Compound & Space group & Method & Result \\
\hline
cuprite Cu2O & - & rigid-ion Morse (force field) & unit cell volume (Z = 2) 77.87 Å³; volume per atom 12.98 Å³ \\
tetragonal Cd3P2 & - & DFT-r2SCAN & unit cell volume 951.2 Å³; number of atoms in the cell 40; volume per atom 23.78 Å³ \\
TiCu & No. 187 & SevenNet-l3i5 (machine-learned potential) & unit cell volume (Z = 1) 29.82 Å³; volume per atom 14.91 Å³ \\
TiCuIn & No. 194 & DFT-HSE06 & unit cell volume 100.1 Å³; number of formula units Z 2 \\
Ga3AlAs4 & No. 25 & GFN1-xTB (tight binding) & unit cell volume 187.3 Å³; number of formula units Z 1; volume per atom 23.41 Å³ \\
Nb2Mn3Ni & No. 194 & DFT-r2SCAN & unit cell volume 170.8 Å³; number of atoms in the cell 12 \\
Al2Pt & No. 140 & DFT-PBEsol & unit cell volume (Z = 4) 192.2 Å³ \\
AlAg & No. 129 & PET-OMAD-S (machine-learned potential) & unit cell volume 64.80 Å³; number of formula units Z 2 \\
Cr6O11 & P-1 & DFT-r2SCAN & unit cell volume 325.4 Å³; number of atoms in the cell 34 \\
Mg2Zn9GaSe12 & No. 6 & r2SCANh & unit cell volume 1131 Å³; number of formula units Z 2 \\
HfTiNO & No. 160 & MACE-MPA-0 (machine-learned potential) & unit cell volume (hexagonal axes) 132.1 Å³; number of atoms in the cell 12 \\
Sn3S2Se4 & P-3m1 & r2SCAN+rVV10 & unit cell volume (Z = 1) 226.9 Å³ \\
Fe(OH)F & No. 160 & r2SCAN+rVV10 & unit cell volume (hexagonal axes, Z = 3) 124.8 Å³ \\
Bi2O3 & P21/m & r2SCAN+rVV10 & unit cell volume (Z = 2) 187.2 Å³; volume per atom 18.72 Å³ \\
Ti2FeZn3 & No. 166 & MACE-MPA-0 (machine-learned potential) & unit cell volume (hexagonal axes, 18 atoms) 262.3 Å³; volume per atom 14.57 Å³ \\
SrMgIn2O5 & Pbam & DFT-r2SCAN & unit cell volume 458.3 Å³; number of formula units Z 4 \\
MnCr2Co5 & No. 65 & SevenNet-0 (machine-learned potential) & unit cell volume (Z = 2) 172.6 Å³; volume per atom 10.79 Å³ \\
PdPtTe2 & No. 12 & PET-OMAD-S (machine-learned potential) & unit cell volume 354.9 Å³; number of atoms in the cell 16; volume per atom 22.18 Å³ \\
Mn4Rh4BiSb3 & No. 215 & DFT-r2SCAN & unit cell volume (Z = 1) 231.4 Å³; volume per atom 19.29 Å³ \\
CeRh3 & No. 221 & r2SCAN-L & unit cell volume 67.16 Å³; number of formula units Z 1 \\
Zn7Sn & No. 225 & DFT-r2SCAN & unit cell volume 516.4 Å³; number of formula units Z 4; volume per atom 16.14 Å³ \\
HfNbSn2Se8 & No. 8 & DFT (LDA) & unit cell volume 574.3 Å³; number of formula units Z 2; volume per atom 23.93 Å³ \\
Cs2SrCaBr6 & No. 225 & DFT-PBEsol & unit cell volume 1539 Å³; number of formula units Z 4 \\
WGeO4 & P2/c & r2SCAN+rVV10 & unit cell volume (12 atoms) 161.6 Å³; volume per atom 13.47 Å³ \\
Li2ThAs2 & No. 164 & DFT-PBEsol & unit cell volume (Z = 1) 108.4 Å³ \\
LaPdGa6 & No. 123 & DFT-r2SCAN & unit cell volume (Z = 1) 151.9 Å³ \\
Sn2Bi2STe4 & R3m & DFT (LDA) & unit cell volume (hexagonal axes, 27 atoms) 834.6 Å³ \\
WTaGe2Si2 & No. 38 & DFT-PBEsol & unit cell volume (12 atoms) 175.3 Å³ \\
Zr11N12 & No. 164 & DFT-PBEsol & unit cell volume (Z = 1) 273.7 Å³ \\
Ta2Nb2CN3 & No. 12 & DFT-PBE & unit cell volume (16 atoms) 172.1 Å³ \\
UTi7N8 & No. 225 & DFT-r2SCAN & unit cell volume (Z = 4) 648.3 Å³ \\
SnGe2C & No. 160 & r2SCAN+SOC & unit cell volume (hexagonal axes) 232.2 Å³; number of formula units Z 3 \\